| formula | symmetry | method | volume of the conventional unit cell [Å³] | number of atoms in the cell |
|---|---|---|---|---|
| BaSiGe | P2/c | PET-OMat-S (machine-learned potential) | 327.5 | 12 |